MACE-MPA-0 (machine-learned potential) run on GeHfO4 (space group #65) finished: conventional cell volume = 134.3 Å³, number of atoms in the cell = 12
SevenNet-0 (machine-learned potential) run on Fe3CoNi2 (space group C2/m) finished: volume of the unit cell = 135.9 Å³, number of atoms in the cell = 12, volume per atom = 11.32 Å³
DFT-r2SCAN run on Nb3TiN3 (space group #71) finished: unit cell volume (14 atoms) = 162.5 Å³
DFT-r2SCAN run on TlAsSe2 (space group #160) finished: volume of the conventional unit cell (hexagonal axes) = 312.5 Å³, number of formula units Z = 3
HISS run on Mg2CoZn2Cu (space group C2/m) finished: cell volume V (Z = 2) = 175.4 Å³
PBE+D3 run on beta-GaS (space group P63/mmc) finished: volume of the conventional unit cell (8 atoms) = 177.6 Å³
DFT (LDA) run on MgYGaSn (space group #47) finished: cell volume V (4 atoms) = 84.97 Å³
PET-OMAD-S (machine-learned potential) run on Ca2AgAuAs2 (space group Pmma) finished: unit cell volume (12 atoms) = 260.4 Å³, volume per atom = 21.70 Å³
PET-OMat-S (machine-learned potential) run on Pt2PdSi2 (space group #127) finished: cell volume (10 atoms) = 147.3 Å³, volume per atom = 14.73 Å³
N12 run on Co3CuInSb (space group P3m1) finished: unit cell volume = 79.49 Å³, number of formula units Z = 1
DFT-PBE run on BaPbSn2O6 (space group #123) finished: unit cell volume = 142.4 Å³, number of atoms in the cell = 10, volume per atom = 14.24 Å³
r2SCAN+SOC run on La2Zn3Hg3Si2 (space group C2) finished: unit cell volume = 417.4 Å³, number of formula units Z = 2
r2SCAN0 run on Cs2CaMgF6 (space group Fm-3m) finished: unit cell volume = 644.0 Å³, number of formula units Z = 4, volume per atom = 16.10 Å³
r2SCAN+rVV10 run on Pb3SnTe4 (space group #65) finished: unit cell volume = 537.3 Å³, number of atoms in the cell = 16, volume per atom = 33.58 Å³
PET-OMat-S (machine-learned potential) run on AgCuAl2Te4 (space group #121) finished: volume of the unit cell = 474.4 Å³, number of formula units Z = 2
DFT-r2SCAN run on SrTi2Sb2O (space group #123) finished: cell volume V (6 atoms) = 133.1 Å³
DFT-HSE06 run on USn3 (space group Pm-3m) (remark: not the ground state; doubtful) finished: cell volume V (4 atoms) = 103.6 Å³
r2SCAN0 run on Tm2ZrO5 (space group #63) finished: cell volume (32 atoms) = 474.6 Å³, volume per atom = 14.83 Å³
DFT-r2SCAN run on NaBaI3 (space group Cm) finished: volume of the unit cell (Z = 2) = 446.0 Å³
DFT-HSE06 run on In4Ga2P3Bi3 (space group #25) finished: volume of the unit cell = 353.5 Å³, number of formula units Z = 1, volume per atom = 29.46 Å³
vdW-DF3-opt1 run on CrSnGe (space group #107) finished: cell volume = 97.30 Å³, number of formula units Z = 2
mBEEF run on ZrTiNbN3 (space group P312) finished: volume of the unit cell (12 atoms) = 131.5 Å³
DFT-r2SCAN run on TlSe-type TlInS2 finished: unit-cell volume (Z = 4) = 418.2 Å³
rev-vdW-DF2 run on Mg2SeCl2 (space group #164) finished: unit-cell volume = 108.8 Å³, number of formula units Z = 1